Computed values

| Formula | Symmetry | Theory | Remark | Result |
|---|---|---|---|---|
| PtCu2Al | I-4m2, no. 119 | r2SCAN meta-GGA | - | volume of the conventional unit cell 103.9 Å³; number of atoms in the cell 8; volume per atom 12.99 Å³ |
| LiCo2Rh | Pm, no. 6 | r2SCAN meta-GGA | - | volume of the conventional unit cell 571.2 Å³; number of formula units Z 12 |
| InHfZr3AlN2 | P3m1, no. 156 | SevenNet-0 (machine-learned potential) | - | volume of the conventional unit cell (8 atoms) 136.2 Å³ |
| CoCu | P3m1, no. 156 | DFT (PBE) | - | volume of the conventional unit cell (6 atoms) 68.55 Å³ |
| AgGa2O4H | R-3m, no. 166 | r2SCAN+rVV10 | - | volume of the conventional unit cell (hexagonal axes, Z = 3) 243.1 Å³ |
| Mg2TeS | Cm, no. 8 | PET-OMat-S (machine-learned potential) | - | volume of the conventional unit cell (24 atoms) 675.7 Å³ |
| Ca3Au2Zn2Sb4 | P-3m1 | MACE-MPA-0 (machine-learned potential) | - | volume of the conventional unit cell (Z = 1) 287.1 Å³ |
| Li3TaSe2Te2 | Cmm2, no. 35 | DFT (PBEsol) | - | volume of the conventional unit cell 513.4 Å³; number of atoms in the cell 16 |
| AlB3N4 | Pmm2 | PBE+D4 | - | volume of the conventional unit cell 78.36 Å³; number of formula units Z 1 |
| Cs2Rb2HFBr2 | P2/m, no. 10 | DFT (PBEsol) | - | volume of the conventional unit cell (Z = 1) 273.3 Å³; volume per atom 34.16 Å³ |
| MgPtAgIn | F-43m, no. 216 | SG4 | - | volume of the conventional unit cell 275.2 Å³; number of atoms in the cell 16 |
| InNbO4 | Cmcm | PET-OMat-S+D3(BJ) (machine-learned potential) | - | volume of the conventional unit cell 361.5 Å³; number of atoms in the cell 24 |
| Na2CdPbO4 | P2/m, no. 10 | MACE-MPA-0 (machine-learned potential) | - | volume of the conventional unit cell (8 atoms) 110.0 Å³ |
| anatase-type zirconium(IV) oxide | - | N12 | - | volume of the conventional unit cell (12 atoms) 168.4 Å³; volume per atom 14.03 Å³ |
| CuSnS3 | P2_1/m, no. 11 | r2SCAN+rVV10 | - | volume of the conventional unit cell 223.3 Å³; number of atoms in the cell 10 |
| Cs4MnSb2Br12 | R-3m | r2SCAN+U+rVV10 | - | volume of the conventional unit cell (hexagonal axes, Z = 3) 2009 Å³; volume per atom 35.25 Å³ |
| SrMnN2 | Cmce, no. 64 | r2SCAN meta-GGA | - | volume of the conventional unit cell 458.2 Å³; number of formula units Z 8 |
| SrLu2O4 (strontium lutetium oxide) | Cmcm, no. 63 | r2SCAN meta-GGA | - | volume of the conventional unit cell (Z = 4) 394.2 Å³ |
| Na2CdTiO4 | I-4, no. 82 | MS-PBEl | - | volume of the conventional unit cell 248.8 Å³; number of atoms in the cell 16 |
| Bi2Cr4O11 | C2/m, no. 12 | PBE+U | - | volume of the conventional unit cell 403.9 Å³; number of formula units Z 2 |
| Ba2LaInSe5 | Cmc2_1, no. 36 | r2SCAN meta-GGA | - | volume of the conventional unit cell (36 atoms) 1140 Å³ |
| Cs3CuO3 | P63/m | r2SCAN+rVV10 | - | volume of the conventional unit cell (14 atoms) 355.9 Å³ |
| L12 FePd3 | - | SevenNet-l3i5 (machine-learned potential) | - | volume of the conventional unit cell 59.22 Å³; number of formula units Z 1; volume per atom 14.81 Å³ |
| Cu2SiSe3 | Imm2, no. 44 | optB88-vdW | - | volume of the conventional unit cell (Z = 2) 261.8 Å³; volume per atom 21.82 Å³ |
| Ag2FeCuP2O8 | P-4, no. 81 | SevenNet-0 (machine-learned potential) | doubtful: it relaxed to a cell whose proportions differ from the given one's by over 8% | volume of the conventional unit cell (14 atoms) 203.0 Å³; volume per atom 14.50 Å³ |
| simple cubic elemental tin | - | rSCAN | - | volume of the conventional unit cell (1 atom) 28.71 Å³ |
| RbGaPH | P6_3mc, no. 186 | PET-OMAD-S+D3(BJ) (machine-learned potential) | - | volume of the conventional unit cell (Z = 2) 160.5 Å³ |
| Sc3Co6AlIn2 | C2/m, no. 12 | HSE06 hybrid DFT | - | volume of the conventional unit cell 335.9 Å³; number of atoms in the cell 24 |
| Ta3Mo2CN4 | P3m1 | PET-OMat-S (machine-learned potential) | - | volume of the conventional unit cell (Z = 1) 107.1 Å³; volume per atom 10.71 Å³ |
| Zn3In2S6 | P3m1, no. 156 | BLYP | - | volume of the conventional unit cell (Z = 1) 261.6 Å³ |
| MgZn2O3 | Cmc21 | rigid-ion Morse (force field) | - | volume of the conventional unit cell (Z = 4) 282.5 Å³ |
| CsKZn2P2 | C2/m | DFT (PBEsol) | - | volume of the conventional unit cell 306.9 Å³; number of atoms in the cell 12; volume per atom 25.57 Å³ |